DFT-HSE06 run on Li2MoBr6 (space group R-3) finished: magnetic moment = 2.00 μB per formula unit
DFT-r2SCAN run on TcCoB (space group Pnma) (remark: the magnetic order is undecided) finished: magnetic moment = 0.7 μB per formula unit